rhombohedral Ca2RhCu3 (R-3m), dilute Co impurity by r2SCAN meta-GGA (remark: it replaces Cu; with a chemical potential of -0.16 eV for the replaced atom) -> heat of solution from its element 0.44 eV
hexagonal Nb3Se4 (P63/m), dilute Si impurity by r2SCAN meta-GGA (remark: it replaces Se; with a chemical potential of -1.76 eV for the replaced atom) -> heat of solution from its element -0.04 eV
Hf3Ge2 (P4/mbm), dilute B solute on Ge's site by r2SCAN meta-GGA (remark: with a chemical potential of -1.13 eV for the replaced atom) -> heat of solution from its element 0.09 eV
cubic tungsten (Im-3m), dilute Pd impurity by r2SCAN meta-GGA (remark: it replaces W) -> heat of solution from its element 1.49 eV, heat of solution at saturation 1.61 eV, change of volume -0.6 Å³ per solute atom, strongest binding with a neighbouring vacancy 0.63 eV
Heusler Co2FeSi, dilute Sr impurity by r2SCAN meta-GGA (remark: it replaces Fe; with a chemical potential of -0.68 eV for the replaced atom) -> heat of solution from its element 4.10 eV
Cr2GaC (P63/mmc), dilute Ir solute by r2SCAN meta-GGA (remark: it replaces Ga; with a chemical potential of -0.42 eV for the replaced atom) -> heat of solution from its element -0.05 eV
cubic hafnium dodecaboride (Fm-3m), dilute Si impurity by r2SCAN meta-GGA (remark: it replaces B; with a chemical potential of 0.0 eV for the replaced atom) -> heat of solution from its element 1.81 eV
tetragonal CoGa3 (P42/mnm), dilute Ir impurity by r2SCAN meta-GGA (remark: it replaces Co; with a chemical potential of -0.75 eV for the replaced atom) -> heat of solution from its element -1.46 eV
hexagonal Zr3GaC2 (P63/mmc), dilute Cu impurity by r2SCAN meta-GGA (remark: it replaces Ga; with a chemical potential of -0.84 eV for the replaced atom) -> heat of solution from its element 1.00 eV
cubic Ru9Zn7Sb8 (Fm-3m), dilute W impurity by r2SCAN meta-GGA (remark: it replaces Sb; with a chemical potential of -0.47 eV for the replaced atom) -> heat of solution from its element -0.13 eV
orthorhombic dicobalt germanide (Pnma), dilute As impurity by r2SCAN meta-GGA (remark: it replaces Ge; with a chemical potential of -0.21 eV for the replaced atom) -> heat of solution from its element -0.18 eV
orthorhombic ZrSn2 (Fddd), dilute Si impurity by r2SCAN meta-GGA (remark: it replaces Sn; with a chemical potential of -0.11 eV for the replaced atom) -> heat of solution from its element 0.19 eV
MoN (P63/mmc), dilute Ir solute by r2SCAN meta-GGA (remark: it replaces Mo; with a chemical potential of 0.0 eV for the replaced atom) -> heat of solution from its element 3.34 eV
hexagonal Y7Rh3 (P63mc), dilute Al impurity by r2SCAN meta-GGA (remark: it replaces Y; with a chemical potential of -0.11 eV for the replaced atom) -> heat of solution from its element -0.24 eV
half-Heusler ZrNiBi, dilute Al impurity by r2SCAN meta-GGA (remark: it replaces Bi; with a chemical potential of -0.38 eV for the replaced atom) -> heat of solution from its element -2.11 eV
trigonal Cr6CN2 (P-31m), dilute Cu impurity by r2SCAN meta-GGA (remark: it replaces Cr; with a chemical potential of 0.0 eV for the replaced atom) -> heat of solution from its element 1.14 eV
CoRu3 (P-6m2), dilute Al solute by r2SCAN meta-GGA (remark: it replaces Co; with a chemical potential of 0.0 eV for the replaced atom) -> heat of solution from its element -1.22 eV
hexagonal dinickel phosphide (P-62m), dilute Si impurity by r2SCAN meta-GGA (remark: it replaces P; with a chemical potential of -0.6 eV for the replaced atom) -> heat of solution from its element -0.81 eV
tetragonal yttrium disilicide, dilute Ga impurity by r2SCAN meta-GGA (remark: it replaces Si; with a chemical potential of 0.0 eV for the replaced atom) -> heat of solution from its element -0.41 eV
ε-dititanium nitride (P42/mnm), dilute O_N by r2SCAN meta-GGA (remark: with a chemical potential of -4.37 eV for the replaced atom) -> heat of solution from its element -5.86 eV